compound & space group & system & method & near-Fermi-level density of states (DOS, window half-width ≈ 0.4 eV) [states/eV per atom] \\
\hline
tetragonal Ca2MgPt7P3 & I-4m2 & - & HSE & 0.239 \\
Au6Ag5In & Immm & - & HSE & 0.236 \\
orthorhombic Ba3NiRu2Ir3As6 & F222 & under biaxial strain of -1.2% in the (100) plane & HISS & 0.409 \\
tetragonal CaAu2Ge2 & I4/mmm & As at the Ge position, substituted fraction x = 1/10 & vdW-DF3-opt2 & 0.309 \\